* trigonal CdSe (cadmium selenide) [P3221], hydrogen interstitial (H_i): a hydrogen-like model (on r2SCAN+rVV10's band mass) (remark: a hydrogen-like estimate) depth ΔE of the deepest defect level from the closer of E_c and E_v 0.00 eV, donor depth below E_c 0.00 eV